Simulation summary

Within r2SCAN meta-GGA, Nb3Fe8Cu intermetallic in No. 160 is found to have a volume of 13.2 Å³ per atom. the Li2CO3(001) (zabuyelite type)–Ir(001) interface was studied in r2SCAN+rVV10, where its spacing equals 2.37 Å. The (110) face of MgAgBi intermetallic in No. 216 (7.0 Å film) was studied in DFT-LDA (remark: doubtful), where its density of states within about 0.2 eV of the Fermi level equals 0.229 states/eV per atom. Hf2CoIn intermetallic in No. 123 (spins alternating (001) planes) was studied in HISS, where its density of states within about 0.4 eV of the Fermi level equals 0.509 states/eV per atom and its largest spin moment on one atom equals 1.711 μB. Within HSE06 hybrid DFT, the copper indium gallium sulfide Cu3In2GaS6 in No. 5 is found to have a volume of 20.6 Å³ per atom. Ca3PI3 in No. 214 was studied in r2SCAN+rVV10, where its magnetic moment equals 0.00 μB per atom. The (001) face of bismuth copper selenide BiCu3Se4 in No. 121 (outermost layer a half layer of Cu, subsurface 2 Se) was studied in r2SCAN meta-GGA, where its outer atoms move out from slab middle (Cu) equals -1.24 Å. Within r2SCAN meta-GGA, the magnesium zinc molybdenum nitride Mg2ZnMoN4 in No. 121 is found to have a largest longitudinal e of 0.44 C/m², a largest longitudinal d of 2.6 pC/N, a largest shear d of 4.8 pC/N, a size of hydrostatic d of 0.0 pC/N, a largest longitudinal g of 25.2 mV m/N and a largest thickness coupling k2 of 0.8 %.